Computed values

compound & theory & remark & k_AF (T = 100 K) [W/mK] & k_AF (T = 150 K) [W/mK] & k_AF (T = 200 K) [W/mK] & k_AF (T = 250 K) [W/mK] & k_AF (T = 400 K) [W/mK] & k_AF (T = 500 K) [W/mK] \\
\hline
amorphous Al83Lu12Si5 oxide & r2SCAN+rVV10 & a learned potential made the glass; this method failed its lab check; its conductivities tend to be low & 0.447 & 0.708 & 0.911 & 1.06 & 1.32 & 1.40 \\